First-principles data

Formula, Symmetry, Case, Theory, Remark, Result
MgSe2O5 (magnesium diselenite), "Pbcn, orthorhombic", "Cl substituting for O (Cl(O)), 4c site (0, 0.43, 0.25), most favorable growth conditions for this defect", r2SCAN with HSE06 band edges, further charges may be stable, ΔE_f(q = +1) with the Fermi energy at the VBM 0.27 eV; ΔE_f(q = 0) with the Fermi energy at the VBM 2.74 eV; ΔE_f(q = -1) with the Fermi energy at the VBM 5.30 eV
CuFe2GeC2O4F12, C2/c, -, r2SCAN+U+rVV10, -, B_0 58 GPa